Calculated properties

Si3As4 in C2/m; DFT (r2SCAN); heat of formation: -0.07 eV atom⁻¹
ordered Cd0.25Zn0.75Te in P-4m2, (001) in-plane biaxial strain of -1.6%; PBEsol+U; calculated minimum vertical band gap: 1.201 eV
In6 Rh4 Y1 in I-42m; DFT (r2SCAN); D(EF): 0.54 per eV per atom
Rh2HfAl in I4/mmm; DFT (r2SCAN); G-modulus: 85.1 GPa; modulus of elasticity in tension: 224 GPa; Poisson coefficient: 0.32; ρ: 11.1 g cm⁻³; bulk modulus B: 205 GPa; universal anisotropy index A^U: 0.66
Ca6 S8 Sn1 in Fm-3m; hybrid DFT (HSE06); calculated minimum vertical band gap: 2.168 eV
CsCl-type LaZn in Pm-3m, (1 1 0) surface plane, LaZn-terminated, with LaZn beneath; DFT (r2SCAN); mean in-plane tensile surface stress: 1.5 N/m
NaSnN in P63mc; r²SCAN+rVV10; average Bader volume per Na atom: 9.2 Å³; average Bader volume per Sn atom: 25.4 Å³; average Bader volume per N atom: 17.0 Å³
As1 Li3 Se4 in Pmn2_1; DFT (r2SCAN); heat of formation: -0.84 eV atom⁻¹
Cr1 K2 O12 Pu3 in C2/m; DFT (r2SCAN); hull distance: 182 meV/atom; cohesive energy: 5.17 eV atom⁻¹; ρ: 5.81 g cm⁻³; formation energy with SOC: -2.534 eV atom⁻¹
Ga5 In1 P3 Sb3 in P3m1; DFT (PBEsol); heat of formation: -0.13 eV atom⁻¹
Nb1 Np1 O6 Tl1 in P-31c; DFT (r2SCAN); hull distance: 68 meV/atom; cohesive energy: 5.90 eV atom⁻¹; ρ: 6.60 g cm⁻³; formation energy with SOC: -2.585 eV atom⁻¹
cubic LaTe(100)/hexagonal SrAgP(10-12) interface; r²SCAN+rVV10; minimum interfacial distance: 2.79 Å; interface dipole potential step ΔV: 0.07 eV